## ZnPt6W (P4/mmm, no. 123)
DFT (r2SCAN) results
shear modulus: 99.1 GPa
Young's modulus (Y): 264 GPa
ν: 0.33
crystallographic density D_x: 19.6 g/cm^3
bulk modulus (K): 259 GPa
universal anisotropy: 0.35